Calculated properties

Crystal; Symmetry; Method; Result
L12 AuCu3(111) surface; Pm-3m, cubic; RPBE; "RPBE Ead(CO) -0.43 eV; RPBE Ead(COOH) 0.11 eV; DFT-RPBE adsorption energy of CO relative to that of COOH -0.54 eV"
In3Ta6C4(0001) surface; R3m, rhombohedral; RPBE; RPBE Ead(CO) -0.01 eV